DFT results

At the EAM (force field) level, CoNi3Cu6 (C2) shows a unit cell volume of 229.6 Å³ and a number of atoms in the cell of 20.